Q: What does r²SCAN give for ordered KSn0.5Ge0.5As0.5Sb0.25P0.25 (space group Cm) (1 + 1 superlattice)?
A: The average distance between Sn and its 3 nearest neighbours is 2.726 Å and the average distance between Ge and its 3 nearest neighbours is 2.620 Å.